First-principles data

Within r2SCAN meta-GGA, orthorhombic LaPdZn₃ (Cmcm, orthorhombic) is found to have an imaginary part of the dielectric constant due to interband transitions at 3 eV of 6.9 and an imaginary part of the dielectric constant due to interband transitions at 5 eV of 6.3.

Within r²SCAN+rVV10, muriate of potash (temp. 300 K) is found to have an upper cut-off frequency enclosing 50% of the integrated spectral thermal conductivity κ(ω) for 100 nm grains of 83 cm-1 and an upper cut-off frequency enclosing 90% of the integrated spectral thermal conductivity κ(ω) for 100 nm grains of 137 cm-1.